Computed values

CrK4O4 [P-1]
functional: r²SCAN+U
net spin moment: 0.22 Bohr magnetons per atom

RbMnVO4 [P63]
functional: HSE06 hybrid DFT
calculated minimum direct band gap: 3.77 eV

Ag3NSeO3 [R3c], C atom occupying an O lattice site (C_{O}), in equilibrium with the competing phases the host would decompose into
functional: r²SCAN with HSE06 band edges
defect formation energy E^f for a mid-gap Fermi level: 3.97 eV

alpha-KHF2 [I4/mcm], H vacancy (V_{H})
functional: r²SCAN with HSE06 band edges
full width at half maximum of the emission band at 300 K for electron capture at charge 0: 1.07 eV

Sc2Ba2Sb2As [I4/mmm]
functional: r²SCAN+rVV10
density of states at the Fermi level with spin-orbit coupling: 0.84 per eV per atom

ordered In0.25Al0.75As [P-43m], Al vacancy (V_{Al})
functional: r²SCAN with HSE06 band edges
transition level ε(+/3+) measured from the VBM: 0.36 eV
transition level ε(+/3+) measured down from the CBM: 1.82 eV
transition level ε(-/+) measured from the VBM: 0.66 eV
transition level ε(-/+) measured down from the CBM: 1.52 eV
transition level ε(2-/-) measured from the VBM: 0.97 eV
transition level ε(2-/-) measured down from the CBM: 1.20 eV

Ir3Ga2B [Pmm2]
functional: r2SCAN meta-GGA
real part of the dielectric function at 633 nm: 1.5
imaginary dielectric function ε2(633 nm): 16

tetragonal HfO2(101) on top of fcc Pd(111)
functional: r²SCAN+rVV10
remark: this method missed its lab check
bulk static dielectric constant of the film material along the film normal: 66.3
surface-normal component of the film material's bulk electronic dielectric tensor: 4.78

ScCrS3 [R-3], (0001) surface, ending in Sc over 3 S, from the bulk band edges
functional: HSE06 hybrid DFT
valence band maximum below the vacuum level: 7.77 eV

MoV8Hf3 [R3m]
functional: r2SCAN meta-GGA
Mo atomic magnetic moment μ(Mo): -0.05 μ_B

YPm3Tl4S8 [R-3m]
functional: HSE06 hybrid DFT
remark: 4f levels left out
bandgap calculated with spin–orbit coupling (SOC): 2.12 eV

Mg5CdO6 [C2/m], interstitial Cd
functional: HSE06 hybrid DFT
remark: further charges may be stable
transition level ε(0/2+) measured from the VBM: 3.86 eV
transition level ε(0/2+) measured down from the CBM: 0.69 eV

Pd5Ba7 [C2/m]
functional: r2SCAN meta-GGA
electron–phonon coupling constant times mean square phonon energy: 11.3 meV²
ω_log (r2SCAN, with any SOC correction): 5.3 meV

Cr4BaSb2O12 [I4/m]
functional: r²SCAN+U
mean Bader atomic volume of barium: 26.0 Å^3
mean Bader atomic volume of chromium: 7.7 Å^3
mean Bader atomic volume of antimony: 9.0 Å^3
mean Bader atomic volume of oxygen: 12.9 Å^3

RbNiCl3 [P63/mmc], (10-10) surface, ending in Rb over Cl
functional: r²SCAN+U
magnetization integrated within the sphere around each topmost Ni atom: 1.67 μ_B

Zn2Co3 [R-3m]
functional: r2SCAN meta-GGA
CIELAB lightness: 83
CIELAB a*: -1
color parameter b*: 5
CIE 1976 a,b chroma: 5

ZnAg5Pd6 [P4/mmm]
functional: r2SCAN meta-GGA
volume per atom: 15.7 Å³/atom

AlScZn3O6 [R3m]
functional: r2SCAN meta-GGA
Al quadrupolar coupling magnitude: 7.24 MHz
highest Al NQR frequency: 2.17 MHz

BiKSTe [R3m]
functional: PET-OMAD-S (machine-learned potential)
volume per atom: 31.1 Å³/atom

VMnRuAl [P4mm]
functional: r2SCAN meta-GGA
interband imaginary permittivity ε″ at 0.5 eV: 32
interband imaginary permittivity ε″ at 0.75 eV: 24
interband imaginary permittivity ε″ at 1 eV: 16
interband imaginary permittivity ε″ at 1.25 eV: 18
interband imaginary permittivity ε″ at 1.5 eV: 27
interband imaginary permittivity ε″ at 2 eV: 30

C4H6NiS6 [P2_1/c]
functional: r²SCAN+rVV10 shifted to the HSE06 gap
calculated blueshift of the absorption onset from the bandgap: 0.06 eV
optical absorption edge at 10 μm⁻¹ (direct transitions only): 2.80 eV
maximum theoretical PV efficiency for a 0.5-micrometer-thick absorber (direct absorption only): 21.2 %

La6P2SeS3 [C2/m]
functional: r²SCAN+rVV10
distance between the nearest lanthanum and phosphorus atoms: 2.93 angstrom
distance between the nearest lanthanum and sulfur atoms: 2.93 angstrom
distance between the nearest lanthanum and selenium atoms: 3.04 angstrom

Sn2MoNb4Ti [P-4m2]
functional: isotropic Eliashberg theory in r²SCAN
isotropic Eliashberg Tc: 23.7 K

minrecordite (CaZnC2O6)
functional: r²SCAN with HSE06 band edges
remark: only lower bounds
depth of the n-type pinning level below EC: 2.01 eV

SrAl2As2 [P63/mmc]
functional: PET-OMAD-S (machine-learned potential)
GH: 39.58 GPa
VRH-averaged elastic modulus E: 96.23 GPa
c11: 110.6 GPa
c12: 32.03 GPa
c13: 29.51 GPa
c33: 104.9 GPa

Mg7CuO8 [P4/mmm]
functional: r2SCAN meta-GGA
remark: has imaginary modes; may be too low, without LO-TO splitting
max. phonon frequency: 655 cm-1

Li2CdSiS2Se2 [C2]
functional: DFT (PBEsol)
heat of formation: -0.90 eV/atom

W2VTa [Imm2]
functional: optB86b-vdW
DOS near EF (about ±0.2 eV): 0.790 states/eV per atom
avg. Fermi velocity vF: 4.920 10⁵ m/s

B-doped NiGe(101)/Ge(111) interface (B on Ge site), incorporated dose: 1.79x10^14 at/cm2
functional: r2SCAN meta-GGA
remark: the Fermi level reaches a band edge; an idealized interface; this method failed its lab check
ΦBn: 0.40 eV
barrier height for hole injection from the contact: -0.04 eV

Sc2Pt6B [R-3m]
functional: r2SCAN meta-GGA
heat of formation: -1.02 eV/atom

C26H30N8O6S2 [P-1]
functional: r²SCAN+rVV10 shifted to the HSE06 gap
long-wavelength index of refraction: 1.82
electronic dielectric constant: 3.32
real part of the complex refractive index at 589 nm: 1.92
birefringence in the long-wavelength limit: 0.423
optical birefringence at 589 nm: 0.586
optical absorption edge at 1 μm⁻¹ (direct transitions only): 2.77 eV

ZrTa7C4 [Pm]
functional: PET-MAD-S 1.6 (machine-learned potential)
K0: 235 GPa